DFT results

compound; symmetry; theory; unit-cell volume [Å³]; number of atoms in the cell
monoclinic TaSi2CGe2; #8; PBE; 209.5; 12